- Mn<sub>2</sub>CaSe<sub>3</sub> in P-3m1: PBEsol (remark: not the ground state) unit cell volume 125.7 Å³, number of atoms in the cell 6
- Ba<sub>3</sub>K<sub>3</sub>AsP<sub>2</sub> in Imm2: r²SCAN+rVV10 unit-cell volume 671.4 Å³, number of formula units Z 2